Q: What does r2SCAN, harmonic, at constant volume give for Mo₃C₂ (space group C2/m, #12)?
A: The harmonic heat capacity C_V at 298 K (r2SCAN) is 96.5 J/(mol K).

Task: estimate the r2SCAN result for Mg₂PtGe (space group P6₃/mmc, #194).
Answer: energy above the hull (EAH) 11 meV atom⁻¹, E_coh 3.85 eV/atom, density of states at the Fermi energy 0.18 per eV per atom, bare electronic specific heat coefficient γ 1.68 mJ/(mol K²), mass density 7.46 g/cm³ and formation enthalpy with spin-orbit coupling -0.600 eV/atom

Q: What does PBEsol+DMFT give for NiSb2 (space group Fm-3m)?
A: The Sommerfeld coefficient γ is 2.823 mJ/(mol K²).

Task: estimate the PBEsol+DMFT result for CoAl6Ge2 (space group P-6).
Answer: Sommerfeld coefficient γ 6.156 mJ/(mol K²)

Task: estimate the r2SCAN result for Mn2Ni3P (space group R-3m).
Answer: energy above the hull (EAH) 2 meV atom⁻¹, E_coh 4.42 eV/atom, density of states at the Fermi energy 0.60 per eV per atom, bare electronic specific heat coefficient γ 8.52 mJ/(mol K²) and mass density 7.47 g/cm³

Q: What does r2SCAN give for MgSiO3 post-perovskite (space group Cmcm)?
A: The vibrational entropy at 50 K is 1.0 J/(mol K), the vibrational entropy at 100 K is 7.0 J/(mol K), the vibrational entropy at 200 K is 30.0 J/(mol K), the vibrational entropy at 298 K is 56.5 J/(mol K), the vibrational entropy at 600 K is 124.5 J/(mol K) and the vibrational entropy at 1000 K is 183.0 J/(mol K).
Experiment gives MgSiO3 (enstatite, Pbca) a standard entropy of 66.3 J/(mol K) (298.15 K).

Q: What does PBEsol+DMFT give for SrRhNiBi₂ (space group P4/nmm, #129) (remark: doubtful: the k-mesh, or the interpolation on it, may be too coarse)?
A: The Sommerfeld coefficient γ is 8.270 mJ/(mol K²).

Q: What does PBEsol+DMFT give for niobium gallium carbide MAX phase (Nb2GaC) (space group P6₃/mmc, #194)?
A: The Sommerfeld coefficient γ is 4.568 mJ/(mol K²).

Task: estimate the r2SCAN result for SrCaSi₃ (space group Cmcm, #63).
Answer: energy above the hull (EAH) 25 meV atom⁻¹, E_coh 4.05 eV/atom, density of states at the Fermi energy 0.38 per eV per atom, bare electronic specific heat coefficient γ 4.45 mJ/(mol K²) and mass density 3.05 g/cm³

Task: estimate the r2SCAN result for antifluorite lithium selenide (Li2Se) (space group Fm3̄m, #225).
Answer: vibrational entropy at 50 K 5.4 J/(mol K), vibrational entropy at 100 K 19.8 J/(mol K), vibrational entropy at 200 K 50.4 J/(mol K), vibrational entropy at 298 K 74.7 J/(mol K), vibrational entropy at 600 K 123.3 J/(mol K) and vibrational entropy at 1000 K 160.5 J/(mol K)
Experimentally, it has a standard entropy of 71.2 J/(mol K) (298 K).

Task: estimate the r2SCAN+rVV10 result for NbMo₂Te₄Se₂ (space group R3m, #160).
Answer: energy above the hull (EAH) 3 meV atom⁻¹, E_coh 4.34 eV/atom, density of states at the Fermi energy 0.26 per eV per atom, bare electronic specific heat coefficient γ 5.49 mJ/(mol K²), mass density 7.19 g/cm³ and formation enthalpy with spin-orbit coupling -0.535 eV/atom

Task: estimate the r2SCAN result for Ca₂Au₈Zn₃Ga (space group C222, #21).
Answer: energy above the hull (EAH) 18 meV atom⁻¹, E_coh 3.25 eV/atom, density of states at the Fermi energy 0.33 per eV per atom, bare electronic specific heat coefficient γ 10.8 mJ/(mol K²), mass density 12.43 g/cm³ and formation enthalpy with spin-orbit coupling -0.490 eV/atom